Simulation summary

Compound	Symmetry	Functional	Cell volume V [Å³]	Number of atoms in the cell
IrRu	I41/amd, #141	LAK	114.5	8